Calculated properties

PBEsol gives NbRuRhCu in Pmmm, orthorhombic a conventional cell volume of 55.15 Å³ and a number of atoms in the cell of 4.